First-principles data

Calculations on Hf3SiC2 (P63/mmc) with r2SCAN yield a cell volume (12 atoms) of 174.1 Å³.
Calculations on GaAlP2 (P-4m2) with PBE+D3(BJ) yield a conventional cell volume of 80.89 Å³, a number of formula units Z of 1 and a volume per atom of 20.22 Å³.